{"compound": "VSi2/Si(110) interface, with interfacial Au", "method": "DFT-r2SCAN", "specific interface energy γi [J/m^2]": 1.58}
{"compound": "WNi4/β-Ga2O3(001) interface", "method": "DFT-r2SCAN", "specific interface energy γi [J/m^2]": 2.16}
{"compound": "GdSi/Si(001) interface, with interfacial Te", "method": "DFT-r2SCAN", "specific interface energy γi [J/m^2]": 0.74}
{"compound": "Hf2Ga on GaP(001)", "method": "DFT-r2SCAN", "specific interface energy γi [J/m^2]": 0.04}